How well do first-principles methods describe IrO2 (P42/mnm)?

### Entropy at 300 K
| source | value | notes |
|---|---|---|
| PET-OMAD-S (machine-learned potential) | 49.5 J/(K mol IrO2) | calculated |
| DFT-PBEsol | 49.53 J/(K mol IrO2) | calculated |
| lab | 51 J/(mol K) | standard entropy, tetragonal, 298 K |

### Cohesive energy
| source | value | notes |
|---|---|---|
| the RPA on formation and cohesion (on r2SCAN's orbitals) | 4.85 eV/atom | calculated |
| DFT (r2SCAN) | 5.22 eV/atom | calculated |
| DFT-PBE | 5.32 eV/atom | calculated |
| r2SCAN+rVV10 | 5.42 eV/atom | calculated |
| RPA, on the r2SCAN structure | 4.85 eV/atom | calculated |
| lab | 4.6736 eV per atom | tetragonal, 0 K |